Simulation summary

formula, symmetry, system, method, remark, result
Cu4CdZnSn2S8, P-42m, "Al incorporated on the Sn sublattice, site 1c at 0 0 0.5", DD-RSH-CAM, -, (0/−) thermodynamic transition level above the valence band edge 0.06 eV; (0/−) thermodynamic transition level below the conduction band edge 1.47 eV
Ge4SeS3, P-1, "Se-on-Ge antisite defect, site 2i at 0.24 0.86 0.37", r²SCAN+rVV10 with HSE06 band edges, further charges may be stable, (0/2−) thermodynamic transition level above the valence band edge 0.78 eV; (0/2−) thermodynamic transition level below the conduction band edge 0.85 eV
cubic dysprosium(III) oxide, -, C incorporated on the O sublattice, DD-RSH-CAM, 4f levels left out, (4+/2+) thermodynamic transition level above the valence band edge 3.78 eV; (4+/2+) thermodynamic transition level below the conduction band edge 3.13 eV; (−/2−) thermodynamic transition level above the valence band edge 5.15 eV; (−/2−) thermodynamic transition level below the conduction band edge 1.76 eV
cadmium carbodiimide (CdCN2), R-3m, In incorporated on the Cd sublattice, HSE06 hybrid DFT, -, (+/−) thermodynamic transition level above the valence band edge 2.69 eV; (+/−) thermodynamic transition level below the conduction band edge 0.94 eV
CdI2-type nickel(IV) oxide, -, Cl incorporated on the O sublattice, r²SCAN+rVV10 with HSE06 band edges, -, (+/0) thermodynamic transition level above the valence band edge 1.67 eV; (+/0) thermodynamic transition level below the conduction band edge 0.81 eV; (0/−) thermodynamic transition level above the valence band edge 2.10 eV
LiPrO2, P21/c, H in an interstitial position, DD-RSH-CAM, 4f levels left out, (+/−) thermodynamic transition level above the valence band edge 4.19 eV; (+/−) thermodynamic transition level below the conduction band edge 2.04 eV
Ba4Ga2O7, P21/c, "Sn incorporated on the Ga sublattice, site 4e at 0.07 0.07 0.2", HSE06 hybrid DFT, -, (+/−) thermodynamic transition level above the valence band edge 3.16 eV; (+/−) thermodynamic transition level below the conduction band edge 1.88 eV
monoclinic zirconium oxide, P21/c, complex of La incorporated on the Zr sublattice and F incorporated on the O sublattice, r2SCAN meta-GGA, -, (+/0) thermodynamic transition level above the valence band edge -0.02 eV
Ba2MgB6O12, R-3, "vacancy on the O sublattice, site 18f at 0.05 0.22 0.41", r²SCAN with HSE06 band edges, -, (2+/0) thermodynamic transition level above the valence band edge 3.05 eV; (2+/0) thermodynamic transition level below the conduction band edge 4.15 eV; (0/−) thermodynamic transition level above the valence band edge 5.82 eV; (0/−) thermodynamic transition level below the conduction band edge 1.38 eV; (−/2−) thermodynamic transition level above the valence band edge 6.46 eV; (−/2−) thermodynamic transition level below the conduction band edge 0.73 eV
monoclinic silver antimony disulfide, C2/c, native Sb interstitial, r²SCAN with HSE06 band edges, further charges may be stable, (2+/+) thermodynamic transition level above the valence band edge 0.91 eV; (2+/+) thermodynamic transition level below the conduction band edge 1.21 eV; (+/−) thermodynamic transition level above the valence band edge 1.04 eV; (+/−) thermodynamic transition level below the conduction band edge 1.08 eV
AgCd2GaS4, Pmn21, Cd vacancy, HSE06 hybrid DFT, further charges may be stable, (2+/−) thermodynamic transition level above the valence band edge 0.68 eV; (2+/−) thermodynamic transition level below the conduction band edge 1.54 eV; (−/2−) thermodynamic transition level above the valence band edge 0.83 eV; (−/2−) thermodynamic transition level below the conduction band edge 1.39 eV
2H-molybdenum(IV) sulfide, P63/mmc, complex of Re incorporated on the Mo sublattice and O incorporated on the S sublattice, HSE06 hybrid DFT, at or just beyond a band edge in HSE06, (0/−) thermodynamic transition level above the valence band edge 1.47 eV; (0/−) thermodynamic transition level below the conduction band edge -0.04 eV
La3CuSiSe7, P63, Mg incorporated on the Cu sublattice, r²SCAN+rVV10 with HSE06 band edges, further charges may be stable, (+/0) thermodynamic transition level above the valence band edge 2.23 eV; (+/0) thermodynamic transition level below the conduction band edge 0.04 eV
ZnGa4As4S, R3m, N incorporated on the S sublattice, HSE06 hybrid DFT, -, (0/−) thermodynamic transition level above the valence band edge 0.04 eV; (0/−) thermodynamic transition level below the conduction band edge 1.39 eV
quartz (silicon dioxide), P3221, complex of K in an interstitial position and S incorporated on the O sublattice, PBE0, S_O–K_i(+1) is lower with its parts further apart; the host may rearrange around S_O–K_i(-1), (+/−) thermodynamic transition level above the valence band edge 6.65 eV
CdAlSbTe, R3m, vacancy on the Sb sublattice, HSE06 hybrid DFT, further charges may be stable, (3+/+) thermodynamic transition level above the valence band edge 0.31 eV; (3+/+) thermodynamic transition level below the conduction band edge 1.47 eV; (+/0) thermodynamic transition level above the valence band edge 0.69 eV; (+/0) thermodynamic transition level below the conduction band edge 1.09 eV; (0/−) thermodynamic transition level above the valence band edge 0.69 eV; (0/−) thermodynamic transition level below the conduction band edge 1.09 eV
yavapaiite-type BaGe(PO4)2, -, "F incorporated on the O sublattice, site 4i at 0.32 0 0.88", HSE06 hybrid DFT, -, (+/−) thermodynamic transition level above the valence band edge 4.38 eV; (+/−) thermodynamic transition level below the conduction band edge 2.16 eV
InAl3N4, Cm, "N-on-Al antisite defect, site 2a at 0.5 0 0.5", r²SCAN with HSE06 band edges, further charges may be stable, (2+/+) thermodynamic transition level above the valence band edge 0.73 eV; (2+/+) thermodynamic transition level below the conduction band edge 2.77 eV; (+/0) thermodynamic transition level above the valence band edge 1.74 eV; (+/0) thermodynamic transition level below the conduction band edge 1.77 eV; (0/−) thermodynamic transition level above the valence band edge 2.15 eV; (0/−) thermodynamic transition level below the conduction band edge 1.35 eV
BaSr2MgSi2O8, P-3m1, vacancy on the Sr sublattice, HSE06 hybrid DFT, further charges may be stable, (−/2−) thermodynamic transition level above the valence band edge 0.96 eV; (−/2−) thermodynamic transition level below the conduction band edge 5.70 eV
molybdic oxide-II, -, "F incorporated on the O sublattice, site 2e at 0.6 0.25 0.18", DD-RSH-CAM, -, (+/0) thermodynamic transition level above the valence band edge 2.85 eV; (+/0) thermodynamic transition level below the conduction band edge 1.81 eV; (0/−) thermodynamic transition level above the valence band edge 3.70 eV; (0/−) thermodynamic transition level below the conduction band edge 0.97 eV
hexagonal lanthanum(III) oxide, P-3m1, oxygen–lanthanum divacancy, PBE0, v_La–v_O(-5) may not be converged, (3−/5−) thermodynamic transition level above the valence band edge 5.68 eV
anatase titania, -, Mg in an interstitial position, DD-RSH-CAM, further charges may be stable, (2+/+) thermodynamic transition level above the valence band edge 3.97 eV
NaCl-type strontium monotelluride, -, Y incorporated on the Sr sublattice, r²SCAN+rVV10 with HSE06 band edges, further charges may be stable, (+/0) thermodynamic transition level above the valence band edge 2.30 eV; (+/0) thermodynamic transition level below the conduction band edge 0.15 eV
WMoS4, P-6m2, "N incorporated on the S sublattice, site 2h at 1/3 2/3 0.13", r²SCAN+rVV10 with HSE06 band edges, -, (0/−) thermodynamic transition level above the valence band edge 0.31 eV; (0/−) thermodynamic transition level below the conduction band edge 1.06 eV
YAgMgF6, P42nm, H in an interstitial position, r²SCAN with HSE06 band edges, -, (+/−) thermodynamic transition level above the valence band edge 2.76 eV; (+/−) thermodynamic transition level below the conduction band edge 2.17 eV
SrHfSi3O9, P-6c2, "vacancy on the O sublattice, site 6k at 0.42 0.29 0.25", DD-RSH-CAM, further charges may be stable, (2+/0) thermodynamic transition level above the valence band edge 4.50 eV; (2+/0) thermodynamic transition level below the conduction band edge 4.44 eV
cubic Y2O3, Ia-3, F on O's site next to interstitial H, r2SCAN meta-GGA, -, (2+/0) thermodynamic transition level above the valence band edge 2.33 eV; (0/−) thermodynamic transition level above the valence band edge 4.54 eV; (−/2−) thermodynamic transition level above the valence band edge 4.80 eV
scheelite-type BaMoO4, I41/a, V on Mo's site, r²SCAN with HSE06 band edges, -, (2+/+) thermodynamic transition level above the valence band edge 0.92 eV; (2+/+) thermodynamic transition level below the conduction band edge 4.66 eV; (0/−) thermodynamic transition level above the valence band edge 1.95 eV; (0/−) thermodynamic transition level below the conduction band edge 3.63 eV
Ca3WO6, P21/c, interstitial Ca, HSE06 hybrid DFT, further charges may be stable, (2+/+) thermodynamic transition level above the valence band edge 4.04 eV; (2+/+) thermodynamic transition level below the conduction band edge 0.70 eV
GeS2, I-42d, Cl on S's site, HSE06 hybrid DFT, -, (+/0) thermodynamic transition level above the valence band edge 2.17 eV; (+/0) thermodynamic transition level below the conduction band edge 1.53 eV; (0/−) thermodynamic transition level above the valence band edge 2.20 eV; (0/−) thermodynamic transition level below the conduction band edge 1.50 eV
SrAg2SiS4, I222, N on S's site, r²SCAN with HSE06 band edges, -, (0/−) thermodynamic transition level above the valence band edge 0.04 eV; (0/−) thermodynamic transition level below the conduction band edge 1.67 eV
CdZnTe2, Cm, "Zn vacancy, site 2a at 0.49 0 0.49", HSE06 hybrid DFT, -, (2+/0) thermodynamic transition level above the valence band edge 0.18 eV; (2+/0) thermodynamic transition level below the conduction band edge 1.66 eV; (0/−) thermodynamic transition level above the valence band edge 0.42 eV; (0/−) thermodynamic transition level below the conduction band edge 1.42 eV; (−/2−) thermodynamic transition level above the valence band edge 0.56 eV; (−/2−) thermodynamic transition level below the conduction band edge 1.28 eV